SrCaMgZn (F-43m) by r2SCAN -> volume-normalised absorption cross-section of a small spherical particle in water over 400–700 nm 33 μm²/μm³, volume-normalised absorption cross-section of a small spherical particle in water over 700–1350 nm 8.9 μm²/μm³
MgPd8Al2 (Immm) by r2SCAN -> volume-normalised absorption cross-section of a small spherical particle in water over 400–700 nm 17 μm²/μm³, volume-normalised absorption cross-section of a small spherical particle in water over 700–1350 nm 5.1 μm²/μm³